DFT results

1. LiNbO3-type ZnSnO$_3$, temperature: 300: Boltzmann equation in the hybrid HSE06 direction-averaged lattice thermal conductivity κ$_{lat}$ at room temperature from the HSE06 phonon BTE 7.69 W/(m K), lattice thermal conductivity along the least conductive direction at room temperature (BTE, HSE06) 7.37 W/(m K), lattice thermal conductivity anisotropy ratio κ$_{max}$/κ$_{min}$ at room temperature (BTE, HSE06) 1.13, average phonon linewidth as a percentage of frequency at room temperature from a BTE calculation at the HSE06 level 2.43 %, κ$_C$/(κ$_P$ + κ$_C$) at room temperature (phonon BTE, HSE06) 5.52 %